DFT results

| Compound | Symmetry | System | Method | Remark | Energy of substitution [eV] |
|---|---|---|---|---|---|
| Sc-Ru-Al compound Sc<sub>3</sub>RuAl<sub>2</sub> | P4/mmm | Ni substitutional on Ru (Ni<sub>Ru</sub>), 1/4 substitution | DFT-PBEsol | doubtful | 0.4 |
| gold indium bismuth antimonide (Au<sub>3</sub>In<sub>3</sub>BiSb<sub>2</sub>) | P3m1 | Hg substitutional on Au (Hg<sub>Au</sub>) (next to 4 In and 4 Sb), 1/12 substitution | r2SCAN+SOC | doubtful: it includes the strain energy of another functional's geometry | 0.6 |